tetragonal TlPO₃ (P-42₁c, no. 114) was studied in DFT-r2SCAN, where its EFG V_zz (P) equals -7.97 ×10²¹ V/m² and its P-site field-gradient asymmetry parameter equals 0.64.
monoclinic RbC₄O₂N₂H₃S (C2/m, no. 12) was studied in DFT-r2SCAN, where its EFG V_zz (Rb) equals -4.01 ×10²¹ V/m², its Rb-site field-gradient asymmetry parameter equals 0.64, its magnitude of C_Q(Rb) equals 12.9 MHz, its highest pure quadrupole resonance frequency of rubidium equals 6.90 MHz, its EFG V_zz (O) equals -12.1 ×10²¹ V/m² and its O-site field-gradient asymmetry parameter equals 0.94.
Cu2MnO5 (C2/m) was studied in r²SCAN+U, where its EFG V_zz (Mn) equals -6.12 ×10²¹ V/m², its Mn-site field-gradient asymmetry parameter equals 0.23, its magnitude of C_Q(Mn) equals 48.9 MHz and its highest pure quadrupole resonance frequency of manganese equals 14.5 MHz.